{"compound": "YZn5", "space_group": "#191", "method": "r2SCAN", "real part of the dielectric function at 633 nm": 4.9, "ε_2 at 633 nm": 24}
{"compound": "CaRuPdSi2", "space_group": "I-4m2", "method": "r2SCAN", "real part of the dielectric function at 633 nm": -3.3, "ε_2 at 633 nm": 17}
{"compound": "WRhB", "space_group": "#63", "method": "r2SCAN", "real part of the dielectric function at 633 nm": -5.8, "ε_2 at 633 nm": 30}
{"compound": "LaMgN3", "space_group": "#2", "method": "r2SCAN", "real part of the dielectric function at 633 nm": 3.5, "ε_2 at 633 nm": 1.5}
{"compound": "Y2CuSi3", "space_group": "#69", "method": "r2SCAN", "real part of the dielectric function at 633 nm": 5.2, "ε_2 at 633 nm": 27}
{"compound": "Zr2Ir3Si4", "space_group": "#64", "method": "r2SCAN", "real part of the dielectric function at 633 nm": 5.3, "ε_2 at 633 nm": 19}
{"compound": "Cr2Al", "space_group": "#139", "method": "r2SCAN", "real part of the dielectric function at 633 nm": 12, "ε_2 at 633 nm": 22}
{"compound": "BaMg2IrIn", "space_group": "#123", "method": "r2SCAN", "real part of the dielectric function at 633 nm": 13, "ε_2 at 633 nm": 11}